Simulation summary

Compound  Space group  Theory  Result
AuBiH4  Cmmm  rev-vdW-DF2  conventional cell volume 156.1 Å³; number of formula units Z 2; volume per atom 13.01 Å³
BaZrP2  R-3m  rev-vdW-DF2  conventional cell volume (hexagonal axes) 299.7 Å³; number of formula units Z 3
K2NaBP2  C2/m  r²SCAN  conventional cell volume (Z = 4) 650.4 Å³
CoNiSi4  C2/m  PET-MAD-S 1.6 (machine-learned potential)  conventional cell volume 303.6 Å³; number of formula units Z 4
Cr2Sn2O7  I41/amd  PBE+U  conventional cell volume 517.9 Å³; number of atoms in the cell 44; volume per atom 11.77 Å³
PoHgSe2  C2/m  r2SCAN+D3(BJ)  conventional cell volume (Z = 2) 229.1 Å³; volume per atom 28.64 Å³
Mo3Al2  P4/mbm  r²SCAN  conventional cell volume (10 atoms) 152.0 Å³
GaAl3PAs3  Cm  vdW-DF2  conventional cell volume 394.2 Å³; number of formula units Z 2; volume per atom 24.64 Å³
MgZrPdIn  F-43m  PET-OMat-S (machine-learned potential)  conventional cell volume (16 atoms) 314.4 Å³
ZnGa2GeO6  P-3m1  rVV10  conventional cell volume 115.4 Å³; number of formula units Z 1
Ti4PdPt3Ge4  P-43m  OFR2  conventional cell volume (12 atoms) 207.2 Å³
TaCo2P2  P-3m1  HSE  conventional cell volume 63.67 Å³; number of atoms in the cell 5
thulium nickel borocarbide (TmNi2B2C)  I4/mmm  revPBE  conventional cell volume 130.4 Å³; number of formula units Z 2
Ta3SiGe4  P-43m  PET-OMat-S (machine-learned potential)  conventional cell volume 196.6 Å³; number of atoms in the cell 8; volume per atom 24.58 Å³
RbLiTeF6  P312  WC  conventional cell volume (Z = 1) 159.7 Å³; volume per atom 17.74 Å³
copper metasilicate (CuSiO3)  Imm2  r²SCAN  conventional cell volume 172.1 Å³; number of atoms in the cell 20
rhombohedral antimony triiodide  -  PBE+D3  conventional cell volume (hexagonal axes, Z = 6) 1013 Å³
Ta4Ru3Al  P4/mmm  GGA-PBEsol  conventional cell volume 126.8 Å³; number of atoms in the cell 8; volume per atom 15.85 Å³
calcium metaplumbate (CaPbO3)  Pm-3m  GGA-PBEsol  conventional cell volume 73.95 Å³; number of formula units Z 1; volume per atom 14.79 Å³
Mn2VAl3  P4/mmm  r²SCAN  conventional cell volume (6 atoms) 81.96 Å³
Ba3In2As4  C2/m  SevenNet-0 (machine-learned potential)  conventional cell volume 582.1 Å³; number of atoms in the cell 18; volume per atom 32.34 Å³
Mn8PoO16  P-1  r2SCAN+U  conventional cell volume (25 atoms) 279.0 Å³; volume per atom 11.16 Å³
CdHg3S3Se  Amm2  DFT-LDA  conventional cell volume (16 atoms) 407.3 Å³
Cd6Se3Te2S  P31m  GGA-PBEsol  conventional cell volume (Z = 1) 352.7 Å³; volume per atom 29.39 Å³